Computed values

Within LDA (VWN), LiNbIrTl in F-43m is found to have a harmonic average of the effective mass of holes over crystal directions of 0.250 m₀.
Within r2SCAN, TaIr2Ge2 in Pnnm is found to have an intensity reflection coefficient at 450 nm of 50 %, an intensity reflection coefficient at 550 nm of 50 %, an intensity reflection coefficient at 633 nm of 48 % and an intensity reflection coefficient at 650 nm of 48 %.
Within r²SCAN+rVV10, C4H6O2N2 in P21/c is found to have an E_above_hull of 145 meV atom⁻¹, an atomisation energy per atom of 4.73 eV/atom and a D_calc of 1.72 g/cm3.
Within r²SCAN with HSE06 band edges, a missing copper atom (v_{Cu}) in Cu4Zr7S16 in R3m (on the 3a site, fractional coordinates 0, 0, 0.12) (remark: further charges may be stable) is found to have an E(0/-1) - E_VBM of 0.02 eV and an E_CBM - E(0/-1) of 1.07 eV.
Tl4AlF7 in C2/m was studied in r²SCAN+rVV10, where its E_form equals -2.57 eV/atom.
Within r²SCAN+rVV10, cubic InAs (100) on top of orthorhombic BiCuS2 (001) is found to have an ideal work of separation of 0.43 J m-2 and a d_min (film–substrate) of 2.44 Å.
Within r2SCAN, half-Heusler HfRhSb (absolute temperature 300 K) is found to have a 50% quantile of the κL-weighted phonon frequency distribution of 78 cm⁻¹ and a 90% quantile of the κL-weighted phonon frequency distribution of 148 cm⁻¹.
NbW in Cmmm was studied in r2SCAN, where its D_calc equals 13.71 g/cm3, its average nearest-neighbor distance equals 2.790 Å, its a-axis length equals 3.219 Å, its b lattice parameter equals 4.559 Å, its cell length c equals 4.570 Å and its mean W-site bond distance (CN = 8) equals 2.793 Å.